Computed values

When a substitutional Pb impurity at the Al site (Pb_Al) in Al2NbTi5C4 (P-3m1) (25% Pb) is calculated with r2SCAN+SOC, the density of states within about 0.4 eV of the Fermi energy is 0.326 states/eV per atom.
We ran HSE03 on BaFeCoP2 (I-4m2) and found that its density of states within about 0.4 eV of the Fermi energy is 0.299 states/eV per atom.
When a neutral Ba vacancy in BaSrMg4 (F-43m) (24-atom cell) is calculated with rMS-RPBEl, the density of states within about 0.4 eV of the Fermi energy is 0.816 states/eV per atom.
When a substitutional Ni impurity at the Ir site (Ni_Ir) in Ir4TaMg3 (P4/mmm) (1 in 16) is calculated with r2SCAN meta-GGA, the density of states within about 0.4 eV of the Fermi energy is 0.238 states/eV per atom.